BLYP gives La5Pb2O12 (space group C2/m) a N(E) within ~0.4 eV of E_F of 0.960 states/eV per atom. PET-OMat-S (machine-learned potential) predicts that the (001) surface of CaSnF6 (space group Fm-3m) (film 8.4 angstroms in thickness) has a surface energy γ of 0.29 J m-2. DFT (r2SCAN) predicts that Li3Cu4F12 (space group Im-3) has a Drude plasma energy ħΩ_p of 2.01 eV, a √⟨v_F²⟩ of 2.57 ×10⁵ m/s, a resistivity–mean free path product (ρλ) of 32.4 ×10⁻¹⁶ Ω m² and a charge-current spin polarization P_j of -100 %. DFT (r2SCAN) predicts that Sc4MgHf2 (space group R-3m) has a ⟨q_Bader⟩(Mg) of 0.04 e and a ⟨q_Bader⟩(Hf) of -0.45 e. PET-OMAD-S (machine-learned potential) gives neutral interstitial C (C_i) in MgLaSn (space group P63/mmc) (36-atom simulation cell, with respect to the elemental phases) (remark: doubtful: it relaxed to a cell whose proportions differ from the given one's by over 8%) a formation enthalpy of 1.61 eV. r2SCAN+rVV10 predicts that C16H6F4N4 (space group P21/c) has a calculated bandgap energy of 2.87 eV. DFT (r2SCAN) gives Cs2TaOCl5 (space group I4mm) a mean high-frequency relative permittivity of 2.736, a direction-averaged n(0) of 1.654 and a double refraction (n_e − n_o) of -0.046. r2SCAN+rVV10 predicts that AmBrCl (space group Pnma) has a hole effective mass along [010] of 24 m_0 and a m_h* (∥ c) of 43 m_0.